Computed values

Within r²SCAN+rVV10 with HSE06 band edges, tetragonal zirconia(101)/trigonal tin disulfide (0001) is found to have a valence offset (film less substrate) of -0.229 eV and a conduction offset (film less substrate) of 3.18 eV.